CuCdPu2O8 (Cmmm) by r2SCAN+U => nearest neighbours (Pu–O) 1.88 Å, nearest neighbours (Cu–O) 1.93 Å, nearest neighbours (Cd–O) 2.08 Å
Ni4TiHf2Sb4 (I-42m) by r²SCAN => powder d 94.5 pm/V, largest d with pump and harmonic polarised alike 129 pm/V, Miller ratio 0.018 pm/V
Ga2Zn9La3 (Immm) by r²SCAN => interband ε2 (0.5 eV) 84, interband ε2 (0.75 eV) 66, interband ε2 (1 eV) 44, interband ε2 (1.25 eV) 38, interband ε2 (1.5 eV) 31, interband ε2 (2 eV) 24
Cs3NiCl5 (P-1) by r2SCAN+U+rVV10 => distance to the next valence band of its spin 0.00 eV
Ca2TeO5 (C2/c) by HSE => electronic permittivity 3.30, refractive index 1.82, birefringence 0.031, reflectance below the gap 0.084, electronic polarisability 11.0 Å³ per formula unit
Mg4YBa (F-43m) by r²SCAN => reflectance (450 nm) 55 %, reflectance (550 nm) 40 %, reflectance (633 nm) 55 %, reflectance (650 nm) 59 %
InNi4Ca2As3 (P-4m2) by r²SCAN => quadrupole coupling size (In) 276 MHz, highest NQR line (In) 46.0 MHz
K3Pm2DyTe6 (C2/m) by r2SCAN+rVV10 => mean electron effective mass 0.48 electron masses
CrSr3N4 (Pbca) by r²SCAN => electron mass (along a) 1.0 m_e, electron mass (along c) 1.6 m_e, electron mass (along b) 3.9 m_e
ordered Cd0.5Zn0.5Se0.5S0.5 (P3m1) by HSE06 with spin–orbit coupling => undoped Seebeck coefficient (900 K) -603 μV/K
Fe3VTa4 (Pmmm) by r²SCAN => sizes of spin moments (with spin-orbit coupling, V) 0.50 μB
PuCuCl6 (C2/m) by r2SCAN+rVV10 => energy above hull 49 meV/atom, cohesive energy 3.56 eV/atom, density 4.22 g/cm³, formation energy with spin-orbit coupling -1.608 eV/atom
GaZnHf4C2 (P-6m2) by r²SCAN => states at the Fermi level per eV per atom of its element (Hf 5d) 0.55, states at the Fermi level per eV per atom of its element (Zn 3d) 0.015, states at the Fermi level per eV per atom of its element (Ga 4s) 0.021, states at the Fermi level per eV per atom of its element (Ga 4p) 0.19, states at the Fermi level per eV per atom of its element (C 2p) 0.076
Ge3Si6C (Cm) by MACE-MPA-0 (machine-learned potential) => bulk modulus 77 GPa
NiIr (C2/m) by r²SCAN => states at the Fermi level per eV per atom of its element (Ni 3d) 1.04, states at the Fermi level per eV per atom of its element (Ir 5d) 0.85
Mg on InAlP2(001) by r2SCAN with HSE06 band edges (remark: this method failed a lab check: a barrier's change between two contacts on one III–V crystal; this method failed a lab check: a barrier's change between two nitrides or other such compounds on Si or Ge) => electron barrier 0.94 eV, hole barrier 1.29 eV
MoSi2-type Ti2Pd (I4/mmm), -1.5% biaxial strain in the (110) plane by HSE => lowest optical phonon at the zone centre (negative if imaginary) 151.3 cm⁻¹
PuH2Cl (R-3m) by r2SCAN+rVV10 => mean electron effective mass 24.00 electron masses
Gd6BCl12 (R-3) by r2SCAN+rVV10 => nearest neighbours (Gd–B) 2.63 Å, nearest neighbours (Gd–Cl) 2.66 Å
C24H24O2S6 (P-1) by r2SCAN+rVV10 => elastic constant (C44) 5.7 GPa, elastic constant (C55) 9.2 GPa, elastic constant (C66) 6.3 GPa, elastic constant (C14) -1.2 GPa, elastic constant (C15) -7.9 GPa, elastic constant (C16) 0.0 GPa
AlCuCaGe2 (I-4m2) by r²SCAN => field gradient Vzz (Ge) 9.11 ×10²¹ V/m², field gradient's asymmetry (Ge) 0.14, quadrupole coupling size (Ge) 43.2 MHz, highest NQR line (Ge) 7.18 MHz
GaTi (I41/amd) by CHGNet 0.3.0 (machine-learned potential) => volume 16 Å³ per atom
Ga3KCs2F12 (R-3m) by r²SCAN => energy above hull 0.0 meV/atom, cohesive energy 4.22 eV/atom, density 4.23 g/cm³
RuCrSr2O6 (C2/m) by r2SCAN+U => formation energy -2.5 eV per atom